tetragonal RbAuC2 (No. 123) / DFT (PBEsol) / unit-cell volume 103.0 Å³ / number of formula units Z 1
monoclinic La2MnAlO6 (No. 12) / DFT (PBEsol) / cell volume V (Z = 2) 226.2 Å³